Calculated properties

At the r2SCAN+rVV10 level, monoclinic Cs₂La₆N₂Te₇ (C2/m) shows an electric field gradient Vzz at Cs of -4.59 ×10²¹ V/m², an EFG asymmetry parameter η at the Cs site of 0.97, a Cs quadrupolar coupling constant CQ (absolute value) of 0.381 MHz, a highest NQR transition frequency for Cs of 0.073 MHz, an electric field gradient Vzz at N of -1.62 ×10²¹ V/m² and an EFG asymmetry parameter η at the N site of 0.66.
At the GGA-PBEsol level, tetragonal LiSr₂AuO₄ (P4/mmm) shows an incompressibility of 97 GPa.
According to r2SCAN+rVV10, glassy SiOxNy (O:N = 58:42) (remark: a learned potential made the glass; the cells have voids) has a cv (harmonic, 500 K) of 0.963 J g⁻¹ K⁻¹ and a cv (harmonic, 600 K) of 1.03 J g⁻¹ K⁻¹.
At the r2SCAN+U level, clinopyroxene CaMnGe₂O₆ (at 600 K) shows a median mean free path of heat-carrying phonons of 8.4 nm, a median speed of heat-carrying phonons of 2.9 km/s and a median lifetime of the phonons responsible for heat conduction of 2.7 ps.
At the a photodiode's simulation (drift-diffusion, with HSE06's gap and carriers and r2SCAN+rVV10's spectrum) level, monoclinic InSb₃Se₆ (P2₁/m) shows a PD bandwidth of 4.60 GHz, a bandwidth-efficiency product of 3.83 GHz and a saturation current density J_sat of 1170.3 A/cm².
According to r2SCAN+rVV10, ZrC(100) [Fm3̄m] grown on HfC(100) [Fm3̄m] has a W_sep of 4.12 J m-2, a shortest distance across the interface of 2.33 Å and a contact potential difference Φ(film) − Φ(substrate) of -0.170 eV.
At the r2SCAN+rVV10 level, triclinic C₂₂H₂₀N₆NiS₄ (P1̄) shows a Bader volume averaged over Ni sites of 13.1 Å^3, a Bader volume averaged over C sites of 10.3 Å^3, a Bader volume averaged over N sites of 18.0 Å^3, a Bader volume averaged over H sites of 6.1 Å^3 and a Bader volume averaged over S sites of 27.6 Å^3.
At the r2SCAN+U level, rhombohedral SrCoO₃ (R3̄m) shows a Raman scattering efficiency S of the strongest mode of 0 ×10⁻⁹ per cm per sr and a spectrally integrated Raman efficiency (all bands) of 0 ×10⁻⁹ per cm per sr.
According to r2SCAN+U, Nb3W(PO4)6 (R3) has a density of states effective mass for electrons of 6.1 m0, a NC (300 K) of 3.8e+20 cm⁻³, an energy difference from the first conduction band to the next with the same spin of 0.00 eV, a ΔE from CBM to opposite-spin CBM of 0.04 eV, an effective mass of holes of 42 m0 and a hole density-of-states effective mass of 14 m0.
According to r2SCAN+rVV10, orthorhombic GaAlS₃ (Cmc2₁) has a Bader volume averaged over Ga sites of 12.2 Å^3, a Bader volume averaged over Al sites of 4.8 Å^3 and a Bader volume averaged over S sites of 26.9 Å^3.
According to r2SCAN+U shifted to the HSE06 gap, triclinic LiCo(SO₄)F (P1̄) has an absorption threshold for vertical transitions at α = 1 μm⁻¹ of 5.69 eV, a calculated absorption onset energy minus bandgap of 0.74 eV, an absorption threshold for vertical transitions at α = 10 μm⁻¹ of 7.20 eV, an optical absorption coefficient for vertical transitions at a wavelength of 589 nm of 0.00 per μm and a maximum theoretical PV efficiency for a 0.5-micrometer-thick absorber (direct absorption only) of 0.0 %.
In the lab, GeTe (R3m) shows an optical gap of 0.8 eV (crystalline, approximate absorption edge, probably Burstein-shifted above the true gap). According to r2SCANh, cubic GeTe (Fm3̄m) has a calculated electronic band gap of 0.41 eV.